Computed values

Sc₂Co₃Si₅ (C2/c); DFT-r2SCAN; total magnetic moment per atom: 0.00 Bohr magnetons per atom
TiV₂MoO₆ (R3); PET-OMat-S (machine-learned potential); elastic constant C44: 78.53 GPa; ν_VRH: 0.327; polycrystalline longitudinal elastic wave velocity vl: 7.274 km s⁻¹; aggregate shear-wave velocity VS: 3.687 km s⁻¹; Debye temperature from elastic constants: 548.2 K